Computed values

According to r2SCAN, Ti₂Mn₄Al₃ (P-3m1) (remark: doubtful) has a density of states within about 0.4 eV of the Fermi level of 0.460 states/eV per atom, a spin polarisation near the Fermi level of -60.37 % and a largest spin moment on one atom of 2.304 μB.
At the PBEsol level, a titanium-for-yttrium substitution in YB₆ (Pm-3m) (sublattice concentration 1/8) shows a density of states within about 0.4 eV of the Fermi level of 0.143 states/eV per atom.
At the HSE06 level, neutral antisite aluminum on the yttrium sublattice in YPd₂Al (P6₃/mmc) (supercell of 32 atoms) shows a density of states within about 0.4 eV of the Fermi level of 0.436 states/eV per atom.
At the MS-PBEl level, HfTa3Si2C6 (P3m1) shows a density of states within about 0.4 eV of the Fermi level of 0.242 states/eV per atom.
According to r2SCAN, W₂Ir₃Ru₃ (P-3m1) has a density of states within about 0.4 eV of the Fermi level of 0.516 states/eV per atom, a shear modulus (Hill average) of 216.6 GPa, a Young's modulus (Hill average) of 541.5 GPa, an elastic constant C11 of 660.3 GPa, an elastic constant C12 of 209.7 GPa and an elastic constant C13 of 196.4 GPa.
According to LDA, Heusler MnCo₂Si (Fm-3m) has a density of states within about 0.4 eV of the Fermi level of 0.526 states/eV per atom, a spin polarisation near the Fermi level of 21.28 % and a largest spin moment on one atom of 2.869 μB. Measurements on MnCo2Si (Fm-3m) find an ordered moment of 3.57 μB (Heusler, for Mn).
According to HSE06, a molybdenum-for-titanium substitution (site 2 of 3) in TiTaC₂ (R-3m) (25% Mo substitution) has a density of states within about 0.4 eV of the Fermi level of 0.244 states/eV per atom.
At the vdW-DF2 level, Nb substituting for Zr in ZrTiSe4 (P2/m) (1 in 4) shows a density of states within about 0.4 eV of the Fermi level of 0.525 states/eV per atom.
According to PBEsol, Nb₃V₂Fe (P2/m) has a density of states within about 0.4 eV of the Fermi level of 1.092 states/eV per atom and a highest zone-centre vibration of the computed cell of 274.1 cm⁻¹.
At the r2SCAN level, Zr₄Ti₄CuAg₃ (Cm) ((010) biaxial strain, ε = -1.5%) shows a density of states within about 0.4 eV of the Fermi level of 0.751 states/eV per atom, an energy relative to the unstrained cell of 4.337 meV/atom and a mean in-plane stress, positive in tension of -2.419 GPa.
According to HSEsol, Ag2Zn2InGa (Pm) has a density of states within about 0.4 eV of the Fermi level of 0.234 states/eV per atom.
At the r²SCAN+D3(BJ) level, Ni₂PtSe₆ (R-3) shows a density of states within about 0.4 eV of the Fermi level of 0.394 states/eV per atom, a highest zone-centre vibration of the computed cell of 273.6 cm⁻¹ and an energy of mixing from NiSe2 and PtSe2 in the P-3m1 structure of 8.751 meV/atom.
According to r²SCAN-L, SnZn₂SeS₂ (C2/m) (at the lattice parameters of SnNi₂SeS₂) has a density of states within about 0.4 eV of the Fermi level of 0.147 states/eV per atom.
At the GFN1-xTB (tight binding) level, neutral antisite silicon on the carbon sublattice in SnSi₄CGe₄ (I-4m2) (supercell of 50 atoms) shows a density of states within about 0.4 eV of the Fermi level of 0.169 states/eV per atom.
At the rMS-RPBEl level, neutral antisite platinum on the niobium sublattice in HfNbPtS₆ (P3m1) (supercell of 36 atoms) shows a density of states within about 0.4 eV of the Fermi level of 0.222 states/eV per atom.
According to PBEsol+SOC, a lead-for-aluminum substitution (8-fold site) in RhCo₂NiAl₄ (R-3m) (6.25% Pb substitution) has a density of states within about 0.4 eV of the Fermi level of 0.515 states/eV per atom, a net spin moment of the cell of 5.285 μB, a largest spin moment on one atom of 0.545 μB and a largest orbital moment on one atom, in size of 0.033 μB.
According to LDA, TaMo₃S₅Te₃ (P3m1) has a density of states within about 0.4 eV of the Fermi level of 0.230 states/eV per atom.
According to r2SCAN, Cd substituting for Mg (next to 4 Ir and 10 Mg) in Mg6Ir2Ag (P-3m1) (1 in 24) has a density of states within about 0.4 eV of the Fermi level of 0.368 states/eV per atom.
According to r2SCAN, CrAg₇ (I4/mmm) (remark: not the ground state; doubtful) has a density of states within about 0.4 eV of the Fermi level of 0.322 states/eV per atom.
At the AM05 level, a potassium-for-strontium substitution in SrRuCoAs₂ (I-4m2) (sublattice concentration 1/5) shows a density of states within about 0.4 eV of the Fermi level of 0.430 states/eV per atom.
According to LDA, 211 MAX phase Ta₂AlC has a density of states within about 0.4 eV of the Fermi level of 0.310 states/eV per atom.
According to HISS, a tungsten-for-palladium substitution (next to 5 Pd and 5 Ti) in Ti₃Pd₅ (P4/mmm) (sublattice concentration 1/20) has a density of states within about 0.4 eV of the Fermi level of 0.528 states/eV per atom.
According to LDA, a lead-for-indium substitution in ScZrIn (P6₃/mmc) (sublattice concentration 1/12) (remark: doubtful: the cells may differ in a second way, such as a distortion that only some of them made, so their differences needn't come from the stated change) has a density of states within about 0.4 eV of the Fermi level of 1.195 states/eV per atom.
According to OFR2, La2Ag3InAl4 (P-4m2) has a density of states within about 0.4 eV of the Fermi level of 0.461 states/eV per atom.